Simulation summary

With DFT-PBEsol, we obtain for tetragonal AgGa2Zr (P4/mmm) a compression modulus of 118 GPa.
With DFT-r2SCAN, we obtain for tetragonal CuO4Os (I4_1md) a formation energy of -0.9 eV per atom.
Calculations on tetragonal ClK2NaO (P4/mbm) with DFT-PBEsol (remark: doubtful) yield a mh* (harmonic average over directions) of 1.355 m0.
Calculations on tetragonal Al2SiTe(101) (I-42d) (a half-occupied layer of Al termination above Te, from the bulk band edges) with r²SCAN+rVV10 yield a VBM depth below vacuum of 5.0 eV.